Computed values

orthorhombic Co3Ga [Pmmn, #59] by r²SCAN → interband ε2 (3 eV) 11, interband ε2 (5 eV) 6.1
low-temperature monoclinic BaBiO3(10-1) surface [P2_1/c, #14], terminated by half a plane of O, with O beneath, from the bulk band edges by HSE06 → surface electron affinity 4.1 eV
monoclinic Ca2LaIrO6 [P2_1/c, #14] by r²SCAN → cohesive energy with spin-orbit coupling 5.67 eV/atom
ZnBe2N2 [R-3m] by HSE06 → theoretical band gap 1.7 eV
monoclinic Sc6C2NS3 [C2/m, #12] by r²SCAN → electrons per atom (filled shells, Sc 3d) 1.6, band centre from the Fermi level (filled shells, Sc 3d) -3.37 eV, electrons per atom (filled shells, C 2p) 3.5, band centre from the Fermi level (filled shells, C 2p) -2.40 eV, electrons per atom (filled shells, N 2p) 4.3, band centre from the Fermi level (filled shells, N 2p) -3.79 eV
ThGeS [I4/mmm], electrons by r2SCAN with spin–orbit coupling (remark: The undoped crystal's own electrons and holes change the coefficient by 10 μV/K or more up to 10²¹ per cm³ at 300 K, up to 10²¹ at 600 K and up to 10²¹ at 900 K, and the second set's often at heavier doping and lower temperature too. Those values, of which some even have their sign reversed, hang on the overlap, and on giving electrons and holes the same relaxation time. r2SCAN can close a real gap. HSE06 gives these bands no gap) → Seebeck coefficient at 300 K (doping 1e+19 per cm³) 36 μV/K, Seebeck coefficient at 300 K (doping 1e+21 per cm³) 72 μV/K
ZrRhCuIn, (110) film, around 9 angstroms thick, outermost copper swapped out for gold by LDA → density of states within about 0.2 eV of the Fermi level 0.692 states/eV per atom
NaVSi2O6 pyroxene(110) surface, O-terminated, with VO beneath by r2SCAN+U → outer atoms move out from slab middle (O) 0.09 Å
SrGa3(BO3)4 [R32] by r²SCAN → shear modulus 60.4 GPa, Young's modulus 162 GPa, Poisson ratio 0.34, density 4.43 g/cm³, hydrostatic bulk modulus 159 GPa, universal anisotropy index 0.63
tetragonal GeVO4 [I4_1md, #109] by r2SCAN+U → largest atomic moment 0.82 μB, magnetisation 0.00 T, lead of parallel spins over the best other order -2 meV per magnetic atom
Si(001)/ZrSi2(010) heterointerface with P atoms occupying Si sites, sheet concentration of 1.69×10¹⁴ atoms/cm² by HSE06 (remark: an idealized interface; the same calculation in r2SCAN failed its lab check) → electron barrier 0.33 eV, hole barrier 0.82 eV
rhombohedral BiTa3(PO4)6 [R3, #146] by r²SCAN → largest shear thickness coupling k2 0.3 %, largest clamped film e31f 0.19 C/m², largest harvesting figure 0.4 GPa
rhombohedral ZrV2NiSi2 [R-3m, #166] by TM (remark: doubtful: it includes the strain energy of another functional's geometry) → formation energy -0.1 eV/atom
rhombohedral MgZr3C2N2 [R-3m, #166] by r²SCAN → formation energy -1.3 eV/atom
orthorhombic HgCd2S3 [Cmc2_1, #36] by HSE06 → theoretical least direct gap 1.61 eV, theoretical band gap with spin-orbit coupling 1.60 eV, theoretical least direct gap with spin-orbit coupling 1.60 eV
tetragonal V2NiSi [P4/mmm, #123] by HSE06 → lowest optical phonon at the zone centre (negative if imaginary) 173.1 cm⁻¹
Mg3Ir4Si [I4/mmm] by r²SCAN → reflectance (450 nm) 47 %, reflectance (550 nm) 50 %, reflectance (633 nm) 44 %, reflectance (650 nm) 43 %
monoclinic SrLaCuSe3 [P2_1/m, #11] by r2SCAN+rVV10 shifted to the HSE06 gap → refractive index at long wavelengths 2.49, electronic permittivity 6.20, refractive index at 589 nm 2.73, birefringence at long wavelengths 0.104, birefringence at 589 nm 0.161, onset of direct absorption at 1 per μm 2.31 eV
GdCo3B2 [P6/mmm] by PBEsol+SOC → magnetic moment 1.1 μB/atom [lab value: saturation moment per atom 1.15 μB]
rhombohedral W3N2 [R-3m, #166] by r²SCAN → magnetic moment 0.0 μB/atom
monoclinic ScInS3 [P2_1/m, #11], sheet, 2-layer-thick film by r2SCAN+D3(BJ) → cleavage energy 0.3 J/m2
tetragonal Hf2Au3(101) surface [P4/nmm, #129], 10.2 Å slab by HSE06 (remark: doubtful: it includes the strain energy of another functional's geometry) → surface energy 2.0 J/m2
tetragonal LiAgBeSiTe4 [I-4, #82] by r²SCAN → electronic permittivity by r2SCAN 7.79
MnP-type PdGe [Pnma] by r2SCAN-L → formation energy -0.4 eV/atom